DFT results

formula & space group & functional & result \\
\hline
Y-Sc-Rh compound Y$_{5}$ScRh$_{6}$ & Cmmm, No. 65 & DFT-r2SCAN & worst-axis ρ$_{0λ}$ 17.0 ×10⁻¹⁶ Ω m² \\
Au-Bi compound AuBi & P6$_{3}$/mmc, No. 194 & r2SCAN+rVV10 & worst-axis ρ$_{0λ}$ 10.1 ×10⁻¹⁶ Ω m² \\
Hf-Cu-Ga compound Hf$_{2}$Cu$_{2}$Ga$_{3}$ & Cmcm, No. 63 & DFT-r2SCAN & worst-axis ρ$_{0λ}$ 43.8 ×10⁻¹⁶ Ω m² \\
yttrium ruthenium iridium phosphide (Y$_{2}$RuIr$_{3}$P$_{4}$) & P$\bar{4}$m2, No. 115 & DFT-r2SCAN & worst-axis ρ$_{0λ}$ 42.7 ×10⁻¹⁶ Ω m² \\
platinum gallium silicide (Pt$_{4}$GaSi) & P4/mmm, No. 123 & DFT-r2SCAN & worst-axis ρ$_{0λ}$ 17.3 ×10⁻¹⁶ Ω m² \\
BaIr2P2 & I4/mmm & DFT-r2SCAN & worst-axis ρ$_{0λ}$ 16.6 ×10⁻¹⁶ Ω m² \\
MgZr2Sn & P4/mmm & DFT-r2SCAN & worst-axis ρ$_{0λ}$ 13.1 ×10⁻¹⁶ Ω m² \\
Co-Rh-Ga compound Co$_{2}$RhGa$_{3}$ & P4/mmm, No. 123 & DFT-r2SCAN & worst-axis ρ$_{0λ}$ 38.8 ×10⁻¹⁶ Ω m² \\
SrNi3In2 & P6/mmm & DFT-r2SCAN & worst-axis ρ$_{0λ}$ 47.4 ×10⁻¹⁶ Ω m² \\
Hf$_{4}$C$_{2}$BiSb & P$\bar{6}$m2, No. 187 & DFT-r2SCAN & worst-axis ρ$_{0λ}$ 43.7 ×10⁻¹⁶ Ω m² \\
manganese iron silicide (MnFeSi$_{2}$) & P4/mmm, No. 123 & DFT-r2SCAN & worst-axis ρ$_{0λ}$ 10.8 ×10⁻¹⁶ Ω m²; transport spin polarisation -31 % \\
Fe-Rh-Al compound FeRh$_{2}$Al$_{8}$ & Immm, No. 71 & DFT-r2SCAN & worst-axis ρ$_{0λ}$ 45.2 ×10⁻¹⁶ Ω m² \\
titanium telluride (Ti$_{5}$Te) & P$\bar{6}$2m, No. 189 & DFT-r2SCAN & worst-axis ρ$_{0λ}$ 19.1 ×10⁻¹⁶ Ω m²; transport spin polarisation -7 % \\
chromium iridium boride (Cr$_{2}$IrB$_{2}$) & Pnnm, No. 58 & DFT-r2SCAN & worst-axis ρ$_{0λ}$ 40.3 ×10⁻¹⁶ Ω m² \\
Sc-Pd-Al compound ScPdAl$_{4}$ & Cmcm, No. 63 & DFT-r2SCAN & worst-axis ρ$_{0λ}$ 42.3 ×10⁻¹⁶ Ω m² \\
Fe-Co compound Fe$_{4}$Co$_{3}$ & C2/m, No. 12 & DFT-r2SCAN & worst-axis ρ$_{0λ}$ 9.98 ×10⁻¹⁶ Ω m²; transport spin polarisation 71 % \\